La2RhGe3 [P6/mmm]; r²SCAN; stiffness coefficient c11 188 GPa; stiffness coefficient c12 70.7 GPa; stiffness coefficient c13 43.9 GPa; stiffness coefficient c33 127 GPa; stiffness coefficient c44 44.8 GPa
Ca8Bi5Te [I-4]; r²SCAN+rVV10; stiffness coefficient c16 -2.5 GPa
Cs2KTlF6 [Fm-3m]; r²SCAN; stiffness coefficient c11 72.9 GPa; stiffness coefficient c12 16.6 GPa; stiffness coefficient c44 10.7 GPa
La6PtS5 [C2/m]; r²SCAN+rVV10; stiffness coefficient c44 48.1 GPa; stiffness coefficient c55 50.4 GPa; stiffness coefficient c66 38.8 GPa; stiffness coefficient c15 -15.3 GPa; stiffness coefficient c25 16.8 GPa; stiffness coefficient c35 1.1 GPa